Task: estimate the DFT (LDA) result for ordered InSb0.5P0.5 (space group No. 115).
Answer: mixing energy relative to InP and InSb in the F-43m structure 48.56 meV per atom